Simulation summary

DFT-r2SCAN gives Eu2RhIrSn4 in Amm2, orthorhombic a computed band gap with spin-orbit coupling of 0.00 eV. DFT-HSE06 gives AgTeSe in I4mm, tetragonal a computed band gap with spin-orbit coupling of 0.00 eV. DFT-HSE06 predicts that GeSi11C12 in Pmc21, orthorhombic has a computed band gap with spin-orbit coupling of 2.95 eV. DFT-HSE06 predicts that copper indium diselenide in P3m1, trigonal has a computed band gap with spin-orbit coupling of 0.00 eV. In experiments on CuInSe2 (I-42d), the band gap is 1.06 eV (0 K). DFT-r2SCAN gives PtCu in P-6m2, hexagonal a computed band gap with spin-orbit coupling of 0.00 eV. DFT-HSE06 gives NaTlTe2 in P-6m2, hexagonal a computed band gap with spin-orbit coupling of 0.00 eV. DFT-HSE06 gives a random alloy of CuBSe0.219S1.781 in I-42d, tetragonal a computed band gap with spin-orbit coupling of 2.65 eV and a computed gap bowing of 0.60 eV. DFT-r2SCAN gives YPt7Sn2Ge2 in I4/mmm a computed band gap with spin-orbit coupling of 0.00 eV. DFT-HSE06 gives ThCuIn in F-43m, cubic a computed band gap with spin-orbit coupling of 0.00 eV. DFT-r2SCAN predicts that Rh2HfGe in Cmcm, orthorhombic has a computed band gap with spin-orbit coupling of 0.00 eV. DFT-HSE06 predicts that BaAu2InBi in I-4m2, tetragonal has a computed band gap with spin-orbit coupling of 0.00 eV. DFT-r2SCAN predicts that Mg8NiPt2 in C2/m, monoclinic has a computed band gap with spin-orbit coupling of 0.00 eV. DFT-HSE06 predicts that a random alloy of YTa0.25Nb0.75O4 in C2/c, monoclinic has a computed band gap with spin-orbit coupling of 5.27 eV, a computed least direct gap of 5.49 eV and a computed gap bowing of 0.58 eV. DFT-HSE06 predicts that a random alloy of LuScSi2O7 in C2/m, monoclinic has a computed band gap with spin-orbit coupling of 6.39 eV, a computed least direct gap of 6.65 eV, a computed gap bowing of 1.81 eV and a bowing with spin-orbit coupling of 1.99 eV. DFT-HSE06 gives a random alloy of CuIn0.125Al0.875Se2 in I-42d, tetragonal a computed band gap with spin-orbit coupling of 1.97 eV and a computed gap bowing of 0.97 eV. DFT-HSE06 gives a random alloy of ZnGeP0.214As1.786 in I-42d, tetragonal a computed band gap with spin-orbit coupling of 1.10 eV. DFT-r2SCAN gives Pt8Zn2Si in C2/m, monoclinic a computed band gap with spin-orbit coupling of 0.00 eV. DFT-r2SCAN gives TlRhUS3 in Cmcm, orthorhombic a computed band gap with spin-orbit coupling of 0.00 eV. DFT-r2SCAN gives TiOsGe in Ima2 a computed band gap with spin-orbit coupling of 0.00 eV. DFT-r2SCAN gives CaMgPt2Al2 in P-3m1, trigonal a computed band gap with spin-orbit coupling of 0.00 eV. DFT-HSE06 predicts that Zn2AuRe2SbO14 in P-31c, trigonal has a computed band gap with spin-orbit coupling of 3.33 eV. DFT-r2SCAN gives VWPt4 in P4/mmm, tetragonal a computed band gap with spin-orbit coupling of 0.00 eV.